First-principles data

ordered Mg0.5Cd0.5Ag [P4/mmm] by DFT-LDA (remark: doubtful: it includes the strain energy of another functional's geometry) → ΔH_mix relative to MgAg (Pm-3m) and CdAg (Pm-3m) -15.26 meV atom⁻¹